First-principles data

K2BaOTe (Imma), F on O's site by a hydrogen-like model (on r2SCAN's band mass) (remark: a hydrogen-like estimate) → dopant donor ionization energy E_C − E_D 0.02 eV, min(E_T − E_V, E_C − E_T) for the deepest defect level 0.02 eV